First-principles data

Mg2CoIr5B2 (P4/mbm) | r2SCAN | unit-cell volume 255.6 Å³ | number of atoms in the cell 20
Ti3IrCo2 (P4/mmm) | MACE-MPA-0 (machine-learned potential) (remark: doubtful: it relaxed to a cell whose proportions differ from the given one's by over 8%) | cell volume V 82.89 Å³ | number of formula units Z 1
magnesium telluride (Cmcm) | r²SCAN+rVV10 | cell volume V 294.0 Å³ | number of formula units Z 4
WReB4 (P-6m2) | r2SCAN | unit-cell volume 55.68 Å³ | number of formula units Z 1 | volume per atom 9.280 Å³
LaOI (P4/nmm) | vdW-DF-cx | cell volume V 153.7 Å³ | number of formula units Z 2
strontium germanate (Pm-3m) | HSEsol | volume of the unit cell (5 atoms) 53.35 Å³
Hf2SiGe (Pmmm) | PBEsol | volume of the unit cell 70.59 Å³ | number of formula units Z 1
Pd5As (C2/m) | r2SCAN | cell volume 362.6 Å³ | number of formula units Z 4 | volume per atom 15.11 Å³
Li6NI2F (Pmmn) | r2SCAN | unit-cell volume (20 atoms) 351.2 Å³ | volume per atom 17.56 Å³
ferric oxide (R-3c) | PBEsol | volume of the conventional unit cell (hexagonal axes) 253.9 Å³ | number of atoms in the cell 30
HfZr2Co3Zn3In3 (Imm2) | PET-OMat-S (machine-learned potential) | volume of the unit cell 395.1 Å³ | number of atoms in the cell 24 | volume per atom 16.46 Å³
SrAlOsO6 (P312) | r2SCAN | unit cell volume (Z = 1) 117.7 Å³